r2SCAN gives ordered W0.5Mo0.5Cr7 in P4/mmm a magnetic polarization J of 0.006 T and a spin polarization at the Fermi level of 5 %.
r2SCAN gives NiRh2Pt6 in C2/m a magnetic polarization J of 0.41 T and a spin polarization at the Fermi level of -11 %.
r2SCAN+U gives Li3Fe4CrO8 in C2/m a magnetic polarization J of 0.54 T.
r2SCAN gives Ce2RhSi3 in P6/mmm a magnetic polarization J of 0.16 T.
r2SCAN predicts that MnRhZn6 in P-6m2 has a magnetic polarization J of 0.38 T and a spin polarization at the Fermi level of 10 %.
r2SCAN+rVV10 gives Ag2MgSbS4 in I-4 a magnetic polarization J of 0.053 T and a spin polarization at the Fermi level of 33 %.
r2SCAN+U predicts that vanadium dioxide(M2) in C2/m has a magnetic polarization J of 0.39 T.
r2SCAN predicts that Nb2VGe2 in P4/mbm has a magnetic polarization J of 0.13 T and a spin polarization at the Fermi level of 36 %.
r2SCAN predicts that NiRu2Pt2 in I4/mmm has a magnetic polarization J of 0.23 T and a spin polarization at the Fermi level of -29 %.
r2SCAN predicts that BaSr4Pd in C2/m has a magnetic polarization J of 0.008 T and a spin polarization at the Fermi level of -14 %.
r2SCAN gives YCo4P2 in P4_2/mnm a magnetic polarization J of 0.72 T and a spin polarization at the Fermi level of -11 %.
r2SCAN predicts that Cr3Ir5 in Amm2 has a magnetic polarization J of 0.12 T and a spin polarization at the Fermi level of 2 %.
r2SCAN gives FePt2O6 in P-31m a magnetic polarization J of 0.12 T and a spin polarization at the Fermi level of -84 %.
r2SCAN+U gives AgNi2RuO6 in R3 a magnetic polarization J of 0.11 T.
r2SCAN gives Eu7H12Cl2 in P-6 a magnetic polarization J of 1.84 T.
r2SCAN gives MgV6O15 in Cm a magnetic polarization J of 0.087 T and a spin polarization at the Fermi level of 95 %.
r2SCAN gives RhPtGa in Pnma a magnetic polarization J of 0.087 T and a spin polarization at the Fermi level of -10 %.
r2SCAN predicts that V3Cr3Ga2 in R32 has a magnetic polarization J of 0.16 T and a spin polarization at the Fermi level of -13 %.
r2SCAN predicts that Cu3InCr8S16 in R3m has a magnetic polarization J of 0.52 T and a spin polarization at the Fermi level of 93 %.
r2SCAN+rVV10 gives Cs3LiPu2Cl9 in P-3m1 a magnetic polarization J of 0.28 T and a spin polarization at the Fermi level of 100 %.
r2SCAN gives VFe in Pm-3m a magnetic polarization J of 0.36 T and a spin polarization at the Fermi level of 28 %. Measurements on it find a saturation moment per atom of 0.49 μB (CuZn type, 0 K, ordered state).
r2SCAN predicts that Ni4Cu2Zn in C2/m has a magnetic polarization J of 0.21 T and a spin polarization at the Fermi level of -46 %.
r2SCAN+rVV10 gives Rb4Ce3VS8 in R-3m a magnetic polarization J of 0.13 T and a spin polarization at the Fermi level of 100 %.
r2SCAN+U gives CeTiF6 in Immm a magnetic polarization J of 0.15 T.